{"compound": "SnO2", "space_group": "Ibam", "system": "at 6 GPa", "method": "DFT-LDA", "minimum optical phonon frequency ω_min at the Γ point (imaginary modes negative) [1/cm]": 90.86}
{"compound": "Ti5Te4", "space_group": "I4/m", "system": "Li substituting for Ti (7-fold site), 1 in 15", "method": "optPBE-vdW", "energy of substitution [eV]": -0.02}
{"compound": "Os8AlGa", "space_group": "P4/n, no. 85", "system": "2 + 2 superlattice", "method": "PET-MAD-S 1.6 (machine-learned potential)", "compression modulus [GPa]": 321}
{"compound": "Pb2TiO4", "space_group": "Pnma, no. 62", "system": "p-type transport", "method": "HSE06 with spin–orbit coupling", "thermopower at 300 K for a doping level of 1e+18 cm⁻³ [μV K⁻¹]": 614, "thermopower at 300 K for a doping level of 1e+19 cm⁻³ [μV K⁻¹]": 416, "thermopower at 300 K for a doping level of 1e+20 cm⁻³ [μV K⁻¹]": 223, "thermopower at 300 K for a doping level of 1e+21 cm⁻³ [μV K⁻¹]": 67}
{"compound": "Ba2SnO2Se2", "space_group": "I4/mmm, no. 139", "method": "r2SCAN shifted to the HSE06 gap", "calculated optical absorption onset relative to Eg [eV]": 0.50, "photon energy at which the direct absorption coefficient reaches 10 μm⁻¹ [eV]": 3.25, "direct optical absorption coefficient α at λ = 589 nm [per μm]": 4.7, "ideal solar cell efficiency for a 0.5 μm thick absorber with direct absorption only [%]": 24.3}
{"compound": "calcium-ferrite-type CaGa2O4", "space_group": "Pnma, no. 62", "method": "r²SCAN", "ωLO,max [1/cm]": 679}
{"compound": "Ta2Pd3Se8", "space_group": "Pbam, no. 55", "method": "r²SCAN", "occupation n_4d per Pd atom": 8.9, "centroid of the occupied Pd 4d PDOS (E_VBM = 0) [eV]": -2.95, "occupation n_5d per Ta atom": 3.7, "occupation n_4p per Se atom": 4.3, "centroid of the occupied Se 4p PDOS (E_VBM = 0) [eV]": -2.77}
{"compound": "monoclinic La2CoMnO6", "method": "r2SCAN+U", "vertical energy gap from the conduction band edge to the next band up [eV]": 1.39, "closest approach in energy of the top valence band to the next lower band around the VBM [eV]": 0.00, "hole effective mass in the lightest direction [m₀]": 0.89, "hole effective mass in the heaviest direction [m₀]": 1.52, "energy separation between the VBM and the opposite-spin valence band edge [eV]": 0.10, "vertical energy spacing from the valence band edge to the next band below [eV]": 0.01}